Ni2V2O7 (P21/c) / r2SCAN+U / surface V_O formation energy 3.56 eV